DFT results

According to r²SCAN, L12 Pt₃Mn has a colour CIELAB (L*) of 79, a colour CIELAB (a*) of 3, a colour CIELAB (b*) of -6 and a colour CIELAB (C*) of 7.

At the r²SCAN+rVV10 level, monoclinic C₁₀H₈O₆Zn [#15] shows an elastic constant (C11) of 42.1 GPa, an elastic constant (C12) of 18.6 GPa, an elastic constant (C13) of 7.8 GPa, an elastic constant (C22) of 20.3 GPa, an elastic constant (C23) of 9.8 GPa and an elastic constant (C33) of 14.8 GPa.

At the HSE level, triclinic InZnF₄ [#1] shows a theoretical band gap of 3.70 eV.

At the r²SCAN level, orthorhombic In₅ZnLa₆ [#65] shows a resistivity times mean free path along worst axis of 30.1 ×10⁻¹⁶ Ω m².

According to r²SCAN+rVV10, monoclinic Au₄Sr₃Sb₂ [#12] has an electrons per atom (filled shells, Au 5d) of 9.8, a band centre from the Fermi level (filled shells, Au 5d) of -4.36 eV, an electrons per atom (filled shells, Sb 5s) of 1.8, a band centre from the Fermi level (filled shells, Sb 5s) of -9.29 eV, an electrons per atom (filled shells, Sb 5p) of 4.4 and a band centre from the Fermi level (filled shells, Sb 5p) of -2.41 eV.

According to r²SCAN, the fluorine-nitrogen pair (F_O–N_O) in cubic scandium(III) oxide [#206] (remark: the host may rearrange around F_O–N_O(+5)) has a transition level above valence band (+5/+3) of 0.16 eV.

According to r²SCAN+U+rVV10, the (01-12) surface of Na3CuF6 [R-3] has a surface energy of 0.54 J/m2.

According to r²SCAN+rVV10, monoclinic C₂H₅N₃OS [#14] (remark: without LO-TO splitting) has a highest zone-center phonon frequency of 3536 cm-1.

According to HISS, a neutral titanium-on-antimony antisite defect in hexagonal Ti₄N₂PSb [#187] (32-atom supercell) has a density of states within about 0.4 eV of the Fermi level of 0.383 states/eV per atom.

According to r²SCAN+rVV10, a fcc Pb(110)/wurtz-stannite AgCd₂GaS₄(100) stack has a shortest distance across of 2.74 Å and an interface dipole of -1.17 eV.

According to r²SCAN+rVV10, tetragonal Ga₂CuLiTe₄ [#82] has an energy above hull of 10 meV/atom, a cohesive energy of 3.24 eV/atom, a density of 5.35 g/cm³ and a formation energy with spin-orbit coupling of -0.501 eV/atom.

According to r²SCAN, hexagonal CrZr₆Te₂ [#189] has a log moment slope with log volume of 1.87 and a hydrostatic bulk modulus of 105 GPa.

At the r²SCAN level, Ba4Ga3Si20 [Pm-3n] shows an elastic constant (C11) of 145 GPa, an elastic constant (C12) of 46.9 GPa and an elastic constant (C44) of 61.0 GPa.

At the MACE-MPA-0 (machine-learned potential) level, trigonal ZrHf₃O₂S₂ [#156] (remark: without LO-TO splitting) shows a highest zone-center phonon frequency of 359 cm-1.

At the r²SCAN level, hexagonal InAu₂Y [#194] (remark: metallic, and in good metals electrons carry most of the heat) shows a bulk over shear modulus of 2.67, a longitudinal sound speed of 3.68 km/s, a transverse sound speed of 1.84 km/s, a mean sound speed of 2.07 km/s, a Debye temperature of 220 K and a minimum lattice thermal conductivity of 0.53 W/(m K).

According to PBEsol on HSE06 bands with spin–orbit coupling, tetragonal Zn₂GeSiN₄ [#121] (under uniaxial strain of -1% in the [001] direction) has an electron mobility at 300 K (mean over directions) of 784.8 cm²/(V s), an electron mobility at 300 K (along the stress) of 621.4 cm²/(V s), an electron mobility at 300 K (across the stress, on average) of 866.5 cm²/(V s), a hole mobility at 300 K (mean over directions) of 30.13 cm²/(V s), a hole mobility at 300 K (along the stress) of 3.504 cm²/(V s) and a hole mobility at 300 K (across the stress, on average) of 43.44 cm²/(V s).

At the r²SCAN level, a (101)-oriented tetragonal HgPd₅Se surface [#123] (Pd-terminated, with Pd and Pd beneath) shows a work function of 4.48 eV.

At the r²SCAN+rVV10 shifted to the HSE06 gap level, trigonal Mg₂EuSb₂ [#164] shows a refractive index at long wavelengths of 2.92, an electronic permittivity of 8.54, a refractive index at 589 nm of 2.77, a birefringence at long wavelengths of 0.181, a birefringence at 589 nm of 0.489 and an onset of direct absorption at 1 per μm of 1.75 eV.

At the r²SCAN+U level, trigonal IrCoCuO₆ [#159] (remark: One compound that might be among its lowest competing phases, Cu5Co19O32 (structure by analogy, space group R3m, with 56 atoms in its primitive cell), went uncalculated, so the energy above the hull may be too low) shows an energy above hull of 104 meV/atom.

At the r²SCAN+rVV10 level, Na2TlYI6 [R3] shows a volume of 40.1 Å³/atom.

According to HSE, Na4WO2N2 [P-1] has a theoretical least direct gap of 3.33 eV, a theoretical band gap with spin-orbit coupling of 3.26 eV and a theoretical least direct gap with spin-orbit coupling of 3.33 eV.

According to r²SCAN, monoclinic Mg₂Sr₃P₄ [#12] has a nearest neighbours (P–P) of 2.27 Å, a nearest neighbours (Mg–P) of 2.56 Å and a nearest neighbours (Sr–P) of 3.08 Å.

According to r²SCAN+rVV10, monoclinic VZrS₄ [#12] has a unscreened plasma energy of free electrons of 1.63 eV, a least unscreened plasma energy over polarisations of 0.47 eV, a lowest plasmon of 8.14 eV, a sunlight absorbed by an opaque piece of 66 %, a daylight through a 10 nm film of 40 % and a width of hyperbolic range of 0.04 eV.

According to r²SCAN, tetragonal PtRh₂Ni [#139] has a site moments (Ni) of 1.00 μB, a site moments (Rh) of 0.57 μB and a site moments (Pt) of 0.29 μB.